Task: estimate the hybrid DFT (HSE06) result for MoBa2O5 in I4mm.
Answer: lattice constant a 6.170 Å, c 7.900 Å, density 4.975 g/cm3 and ⟨dNN⟩ 2.027 Å

Task: estimate the MACE-MPA-0 (machine-learned potential) result for Pd4Pt3La2 in Fmmm (remark: without LO-TO splitting).
Answer: highest optical phonon frequency at Γ 203 cm-1